DFT results

La2MgCrO6 in C2/m
functional: r2SCAN+U
modulus of the magnesium nuclear quadrupole coupling e²Qq/h: 1.09 MHz
highest NQR transition frequency for Mg: 0.296 MHz
EFG V_zz (Cr): -8.43 ×10²¹ V/m²
chromium electric field gradient (EFG) asymmetry parameter: 0.09
modulus of the chromium nuclear quadrupole coupling e²Qq/h: 30.6 MHz
highest NQR transition frequency for Cr: 15.3 MHz